According to r²SCAN, HfCoAl$_{4}$ [No. 51] has a density of states at the Fermi energy including spin-orbit interaction of 0.58 per eV per atom and a cohesive energy per atom with spin-orbit coupling (SOC) of 4.52 eV atom⁻¹.

At the r²SCAN level, Ba$_{2}$CuWO$_{6}$ [No. 139] shows a bulk-to-shear modulus ratio of 2.01, a P-wave velocity V$_{P}$ of 5.30 km/s, a v$_{t}$ of 2.90 km/s, an average speed of sound of 3.24 km/s, a characteristic Debye temperature Θ of 405 K and a lower limit of lattice thermal conductivity of 1.1 W m-1 K-1.

According to vdW-DF3-opt2, Ir$_{2}$Ag$_{5}$ [No. 12] has a heat of formation of 0.33 eV atom⁻¹.

At the HSE06 level, S on the W site in 2H-tungsten disulfide [No. 194] shows a 0–0 transition energy for hole capture starting from charge state -1 of 0.93 eV, a relaxation energy E$_{rel}$ (hole capture, initial charge -1) of 0.04 eV, a peak photon energy emitted if hole capture by the -1 charge state is radiative of 0.89 eV and an emission FWHM at 300 K for hole capture in charge state -1 of 0.11 eV.

At the r2SCAN with HSE06 band edges level, S incorporated on the As sublattice in CdSb-type zinc monoarsenide shows a ZPL of the conduction-band-to-defect transition (initial charge state 0) of 0.51 eV, a Franck–Condon relaxation energy on electron trapping by the 0 charge state of 0.40 eV, an average phonon energy ⟨ħω⟩ for electron trapping at a defect of charge 0 of 19 meV, a HR factor S, lower limit (e⁻ capture, charge state 0) of 20.6 and a classical ΔE$_{b}$ for nonradiative electron capture at charge 0 of 0.01 eV.

According to r²SCAN, Rh$_{2}$UO$_{6}$ [No. 136] (remark: without LO-TO splitting) has a top zone-centre optical mode of 728 cm⁻¹.

At the r2SCAN+rVV10 level, C$_{2}$H$_{8}$Br$_{2}$Si$_{2}$ [No. 61] shows a magnitude of the Br quadrupole coupling constant of 302 MHz and a highest nuclear quadrupole resonance frequency of bromine of 151 MHz.

According to r2SCAN+rVV10 with HSE06 band edges, La incorporated on the Ba sublattice in BaCuScTe$_{2}$Se [No. 63] (at the allowed chemical potentials that minimize its formation energy) (remark: further charges may be stable) has an E$_{f}$(q = +1, E$_{F}$ = E$_{VBM}$) of 0.00 eV and an E$_{f}$(q = 0, E$_{F}$ = E$_{VBM}$) of 1.00 eV.

According to r²SCAN, MgCo$_{2}$Ga$_{2}$ [No. 83] has a hull distance of 75 meV/atom, a crystal binding energy relative to isolated atoms of 3.49 eV atom⁻¹ and a theoretical density of 6.93 g/cm3.

At the r2SCAN with hybrid band edges level, GaN with a Sm$_{0.9}$Ga$_{0.1}$O$_{1.5}$ overlayer (remark: a learned potential made the glass; 4f levels left out) shows a ΔE$_{v}$ (GaN relative to Sm$_{0.9}$Ga$_{0.1}$O$_{1.5}$) of 0.87 eV.

According to HSE06 + spin-orbit coupling, n-type carriers in niobium oxytribromide [No. 113] (remark: The electrons are so heavy that they may hop rather than move in bands, which the calculation assumes) has a thermopower at 900 K for a doping level of 1e+18 cm⁻³ of -799 uV/K, a thermopower at 900 K for a doping level of 1e+19 cm⁻³ of -601 uV/K, a thermopower at 900 K for a doping level of 1e+20 cm⁻³ of -403 uV/K and a thermopower at 900 K for a doping level of 1e+21 cm⁻³ of -212 uV/K.

According to r2SCAN+U shifted to the HSE06 gap, FeTaMoO$_{6}$ [No. 102] has a long-wavelength index of refraction of 2.49, an ε$_{inf}$ of 6.18, a refractive index at a wavelength of 589 nm of 2.77, a double refraction at long wavelengths of 0.089, a Δn(589 nm) of 0.149 and a direct-transition absorption onset at α = 1 × 10⁴ cm⁻¹ of 2.20 eV.